DFT results

At the r2SCAN meta-GGA level, Cd2Te3O8 [C2, #5] shows a volume of the conventional unit cell (Z = 2) of 482.3 Å³ and a volume per atom of 18.55 Å³.